First-principles data

We ran r2SCAN on Hf4Zn3Al [Pmm2] and found that its wavelength (dip in reflectance) is 400 nm and its reflectance (dip in reflectance) is 35 %.
When orthorhombic Au2PbP2 [No. 63] is calculated with r2SCAN, the interband ε2 (0.5 eV) is 42, the interband ε2 (0.75 eV) is 31, the interband ε2 (1 eV) is 27, the interband ε2 (1.25 eV) is 21, the interband ε2 (1.5 eV) is 14 and the interband ε2 (2 eV) is 12.
When CeBr4 [C2/m] is calculated with r2SCAN+SOC, the valence spin splitting is 0.00 meV, the valence spin splitting coefficient α is 0.00 eV Å, the conduction spin splitting is 0.00 meV and the conduction spin splitting coefficient α is 0.00 eV Å.
We ran HSE06 on monoclinic C8H17BrN2 [No. 4] and found that its calculated band gap is 6.09 eV.